DFT results

At the DFT-r2SCAN level, Ga3Ir2Sc in No. 63 shows a nearest-neighbour Ir–Ga distance of 2.50 Å and a nearest-neighbour Sc–Ir distance of 2.88 Å. At the r2SCAN+rVV10 level, C9H9ClCuN5 in No. 2 shows a nearest-neighbour C–H distance of 1.08 Å, a dNN(N–N) of 1.31 Å, a nearest-neighbour C–N distance of 1.33 Å, a dNN(C–C) of 1.38 Å, a nearest-neighbour Cu–N distance of 1.96 Å and a nearest-neighbour Cu–Cl distance of 2.23 Å.